formula & space group & theory & result \\
\hline
KNb3O8 & Cmcm & AM05 & volume of the unit cell 732.5 Å³; number of atoms in the cell 48 \\
PbSnMgTe3 & Imm2 & DFT (PBEsol) & volume of the unit cell (Z = 2) 363.5 Å³ \\
AlBNSb & P3m1 & DFT-LDA & volume of the unit cell 129.3 Å³; number of formula units Z 2 \\
Nb₄SiC₂P & P6̄m2 & r2SCAN meta-GGA & volume of the unit cell 110.3 Å³; number of formula units Z 1 \\
Co₄La₈Ba & I4/m & r2SCAN meta-GGA & volume of the unit cell (Z = 2) 829.4 Å³ \\
BiYO₄ & P2/c & r2SCANh & volume of the unit cell 155.8 Å³; number of atoms in the cell 12 \\
ordered Zr₀.₅Ti₀.₅O₂ & P2₁/m & LDA+U & volume of the unit cell (12 atoms) 222.1 Å³ \\
GaB₃Sb₂P₂ & Cmm2 & WC & volume of the unit cell (16 atoms) 266.6 Å³; volume per atom 16.66 Å³ \\